With r2SCAN+rVV10 with HSE06 band edges, we obtain for orthorhombic Zn2SnO4(010) [spinel (110)] on zinc-blende ZnTe(110) a valence band offset Ev(Zn2SnO4) − Ev(ZnTe) of -2.27 eV and a conduction band offset Ec(Zn2SnO4) − Ec(ZnTe) of -1.48 eV.